First-principles data

PET-OMAD-S (machine-learned potential) predicts that BeHg4SSe3Te (C2) has a volume of the unit cell (40 atoms) of 1054 Å³.
r²SCAN+rVV10 gives Er3Si5 (P-62m) a volume of the unit cell (8 atoms) of 149.9 Å³.
r²SCAN+U gives Fr2KPuBr6 (Fm-3m) a volume of the unit cell of 1712 Å³ and a number of atoms in the cell of 40.
HSE predicts that TlInP2S6 (P21) has a volume of the unit cell (Z = 2) of 542.6 Å³ and a volume per atom of 27.13 Å³.
GGA-PBE predicts that HfMoO7Sr3 (I4mm) has a volume of the unit cell (24 atoms) of 344.6 Å³.
r²SCAN+U gives CoI6Th (P-31c) a volume of the unit cell (Z = 2) of 689.4 Å³.
MACE-MPA-0 (machine-learned potential) gives Al4CdO8Zn (F-43m) a volume of the unit cell of 575.2 Å³ and a number of formula units Z of 4.
r²SCAN predicts that yttrium hypocarbide electride (R-3m) has a volume of the unit cell (hexagonal axes, Z = 3) of 208.4 Å³ and a volume per atom of 23.16 Å³.
optPBE-vdW gives As2Te5 (Fdd2) (remark: doubtful: it relaxed to a cell whose proportions differ from the given one's by over 8%) a volume of the unit cell of 2290 Å³ and a number of atoms in the cell of 56.
r²SCAN predicts that K2C3O5N4 (P21/c) has a volume of the unit cell of 743.7 Å³, a number of atoms in the cell of 56 and a volume per atom of 13.28 Å³.
rev-vdW-DF2 gives NbSSe5W2 (Cm) a volume of the unit cell of 368.9 Å³ and a number of formula units Z of 2.
SevenNet-l3i5 (machine-learned potential) predicts that AgSnGaF6 (P3) has a volume of the unit cell (9 atoms) of 137.4 Å³.
r²SCAN+rVV10 predicts that cubic perovskite BaO3Pa has a volume of the unit cell of 89.60 Å³ and a number of atoms in the cell of 5.
rev-vdW-DF2 gives Br6Ge2Sr (R3) a volume of the unit cell (hexagonal axes) of 896.1 Å³ and a number of formula units Z of 3.
vdW-DF-C09 predicts that AuNiSb2 (P-3m1) has a volume of the unit cell (4 atoms) of 81.97 Å³ and a volume per atom of 20.49 Å³.
BEEF-vdW gives MoP2Si2Ta (P4mm) a volume of the unit cell (Z = 1) of 88.56 Å³.
r²SCAN predicts that A15 BiNb3 has a volume of the unit cell of 153.4 Å³ and a number of atoms in the cell of 8.
PBEsol+U gives AlGaSe3TeZn (P1) a volume of the unit cell (Z = 1) of 174.9 Å³ and a volume per atom of 24.99 Å³.
OFR2 predicts that C5Nb2Si3 (R3m) has a volume of the unit cell (hexagonal axes, 30 atoms) of 356.2 Å³ and a volume per atom of 11.87 Å³.
HSE06+D3 gives C7H5P (Pc) a volume of the unit cell of 324.9 Å³ and a number of formula units Z of 2.
GGA-PBEsol predicts that CaF6InNa (P3) has a volume of the unit cell (9 atoms) of 104.4 Å³.
GGA-PBEsol predicts that Te (tellurium) (C2/m) has a volume of the unit cell of 185.9 Å³ and a number of atoms in the cell of 6.
r²SCAN predicts that Ti4NbN4 (I4/m) has a volume of the unit cell of 191.7 Å³ and a number of formula units Z of 2.
PET-OMAD-S (machine-learned potential) gives S2Sc2Se (Immm) a volume of the unit cell of 219.4 Å³ and a number of formula units Z of 2.
PET-OMat-S (machine-learned potential) predicts that Hf4ZrN5 (R-3m) has a volume of the unit cell (hexagonal axes) of 352.6 Å³ and a number of formula units Z of 3.
r²SCAN predicts that SrCa4MgO6 (C2/m) has a volume of the unit cell (24 atoms) of 329.3 Å³.
r²SCAN+rVV10 gives PaS4Sb (C2/m) a volume of the unit cell (12 atoms) of 318.0 Å³.
PET-OMAD-S (machine-learned potential) gives Hf3Si (Pm-3m) a volume of the unit cell (4 atoms) of 75.04 Å³.
PET-MAD-S 1.6 (machine-learned potential) predicts that NbSiTi (I4/mmm) has a volume of the unit cell of 188.3 Å³ and a number of formula units Z of 4.
r²SCAN gives MoO12Ti3Y2 (P21/c) a volume of the unit cell (Z = 4) of 821.5 Å³.
r²SCAN predicts that MnNbP (Pnma) has a volume of the unit cell (Z = 4) of 161.8 Å³.
r²SCAN gives W2N3 (P63/mmc) a volume of the unit cell of 115.3 Å³ and a number of atoms in the cell of 10.